Task: estimate the DFT (r2SCAN) result for TiNi on BeTe(110).
Answer: interface energy 0.42 J/m²

Task: estimate the DFT (r2SCAN) result for Sr2GaO3Br (space group P4/nmm, No. 129).
Answer: r2SCAN gap without the coupling 3.04 eV

Q: What does r2SCAN+rVV10 give for monolayer PdSe2 on VSe2?
A: The unrelaxed work of separation is 0.313 J/m², the spacing is 3.085 Å, the work function of the contact is 5.216 eV and the change of vacuum level on adding the sheet is -0.005 eV.

Task: estimate the r2SCAN+rVV10 result for HgI3 (space group C2).
Answer: elastic constant (C11) 26.0 GPa, elastic constant (C12) 5.4 GPa, elastic constant (C13) 7.2 GPa, elastic constant (C22) 22.5 GPa, elastic constant (C23) 8.6 GPa and elastic constant (C33) 13.2 GPa